Calculated properties

Task: estimate the r²SCAN+U result for BaTb2NiO5 (Immm).
Answer: Ba rms displacement from equilibrium along a, ⟨u_a²⟩^(1/2), at 298 K 0.111 Å, rms displacement of Ba along the b axis at 298 K 0.082 Å, rms thermal displacement of Ba atoms parallel to c at 298 K 0.085 Å, Tb rms displacement from equilibrium along a, ⟨u_a²⟩^(1/2), at 298 K 0.065 Å, rms displacement of Tb along the b axis at 298 K 0.061 Å and rms thermal displacement of Tb atoms parallel to c at 298 K 0.057 Å

Task: estimate the r2SCAN result for CoRhTi₆ (I4/mmm, no. 139).
Answer: B0 139 GPa

Task: estimate the EAM (force field) result for TaW₃ (Immm, no. 71) (+2% equibiaxial strain in (001)).
Answer: lowest zone-center optical phonon frequency (negative if imaginary) 117.5 cm-1

Task: estimate the r²SCAN+rVV10 result for HfS₂Se₄Ti₂ (P3m1, no. 156) (remark: without LO-TO splitting).
Answer: highest phonon wavenumber at q = 0 (without LO–TO splitting) 345 cm-1

Q: What does r2SCAN give for Cu2ZrSe2S (C2/m)?
A: The formation energy is -0.9 eV/atom.

Task: estimate the r²SCAN+rVV10 result for PbMgCdCl6 (P-31c).
Answer: ab-plane hole mass 1.5 m0 and effective mass of holes in the c direction 0.83 m0

Task: estimate the r2SCAN result for AgZn(SeO4)2 (C2/m).
Answer: maximum sphere-projected spin moment 0.47 Bohr magnetons

Task: estimate the r²SCAN+rVV10 result for C₆H₁₀N₄O₈S₂Zn (P-1, no. 2).
Answer: nearest-neighbour Zn–O distance 2.09 Å